Calculated properties

Within r2SCAN, cubic double perovskite Ba2CaOsO6 is found to have a highest nuclear quadrupole resonance frequency of oxygen of 0.668 MHz.
Within r2SCAN+U, BaV(SO4)2 in R-3 is found to have a distance to the convex hull of 44 meV/atom and a density of 4.06 g/cm^3.